Simulation summary

MACE-MPA-0 (machine-learned potential) run on WNb2S6 (space group C2/m) (remark: doubtful: it includes the strain energy of another functional's geometry) finished: ΔH_f = -0.83 eV atom⁻¹
HSE06+D3 run on RuZn3I8 (space group P63mc) finished: ΔH_f = -0.53 eV atom⁻¹
r2SCAN run on BaMg4In2 (space group P42/mnm) finished: ΔH_f = -0.26 eV atom⁻¹
r2SCAN+rVV10 run on Fr2Cd2Te2S (space group C2/m) finished: ΔH_f = -0.97 eV atom⁻¹